Computed values

formula & symmetry & theory & result \\
\hline
2H-GeSi & - & DFT-HSE06 & unit-cell volume (4 atoms) 85.48 Å³ \\
Pb$_3$Sn$_2$S$_2$Te$_3$ & Cm & DFT-PBEsol & unit-cell volume (20 atoms) 584.4 Å³ \\
Rh$_4$P$_4$SeS$_3$ & R3 & DFT-HSE06 & unit-cell volume (hexagonal axes) 544.9 Å³; number of formula units Z 3 \\
Na2HgO2 & I4/mmm & PBE+D3 & unit-cell volume (10 atoms) 157.5 Å³ \\
zinc-blende InSb & F-43m & DFT-r2SCAN & unit-cell volume (Z = 4) 281.8 Å³ \\
YNi$_2$B$_2$C & I4/mmm & PET-OMat-S (machine-learned potential) & unit-cell volume (12 atoms) 130.3 Å³ \\
sodium magnesium phosphide NaMgP & P6$_3$mc & DFT-r2SCAN & unit-cell volume (Z = 2) 117.6 Å³ \\
actinium indium germanide AcInGe & Imma & DFT-r2SCAN & unit-cell volume (Z = 4) 346.9 Å³ \\
epsilon-GaSe & - & MACE-MPA-0+D3(BJ) (machine-learned potential) & unit-cell volume 196.7 Å³; number of formula units Z 4 \\
kotoite (Mg$_3$(BO$_3$)$_2$) & - & r2SCAN+rVV10 & unit-cell volume (Z = 2) 202.4 Å³ \\
CuAlTeS & Cc & DFT-r2SCAN & unit-cell volume 359.4 Å³; number of atoms in the cell 16 \\
lithium sodium hafnium telluride Li$_2$Na$_2$HfTe$_4$ & C222 & rev-vdW-DF2 & unit-cell volume (18 atoms) 939.3 Å³; volume per atom 52.19 Å³ \\